Within LAK, ScSbSe3 (P21/m) (+1.6% biaxial strain in the (001) plane) is found to have a hole conductivity effective mass (directional harmonic mean) of 0.598 m0.

Within r2SCAN meta-GGA, Ni2SnSi (Pbcm) is found to have a net magnetic moment μ of 0.00 μB per atom.

CoSeI (Pmmn) was studied in r2SCAN+rVV10, where its bulk elastic modulus equals 36 GPa.

Within r2SCAN+rVV10 with HSE06 band edges, R-3m RbErO2(0001) on R3m ZrCl2(0001) (remark: 4f levels left out) is found to have a valence-band edge of the film above that of the substrate of 0.29 eV and a conduction-band edge of the film above that of the substrate of 4.01 eV.

Within r2SCAN+rVV10, a-(Nb2O5)0.439(TiO2)0.561 (remark: a learned potential made the glass; this method failed its lab check; its conductivities tend to be low) is found to have a harmonic (Allen-Feldman) thermal conductivity at 600 K of 1.07 W/(m·K).

Ba3Pd8Pt (R-3m, #166) was studied in r2SCAN meta-GGA, where its distance between nearest palladium atoms equals 2.72 Å, its nearest-neighbour Pd–Pt distance equals 2.79 Å and its nearest-neighbour Ba–Pd distance equals 3.20 Å.

Within r2SCAN meta-GGA, Gd2Pd2O5 (P4_2/m, #84) (temp. 300 K) is found to have a phononic part of the thermal conductivity of 6.6 W/(m·K), a k_L (no isotope scattering) of 6.7 W/(m·K), a lattice thermal conductivity at a grain size of 100 nm of 4.0 W/(m·K), a lattice thermal diffusivity α_L of 2.5 mm²/s, a volumetric specific heat at constant volume of 2.60 MJ/(m³ K) and a heat-capacity-weighted anharmonic linewidth (% of frequency) of 1.4.

Within r2SCAN+U, NiC2O4 (P21/c) is found to have a mean Ni spin moment together with the spin it induces in its surroundings of 2 μB.